Sc6Zr2Ag in P-62m by r²SCAN -> shear modulus μ 35.6 GPa, Young's modulus of elasticity 91.0 GPa, Poisson ratio 0.28, density 4.44 g/cm³, modulus of hydrostatic compression 67.9 GPa, universal anisotropic index 0.03
Mg3Zn5S5Se3 in P3m1 by r2SCAN0 -> theoretical bandgap 3.69 eV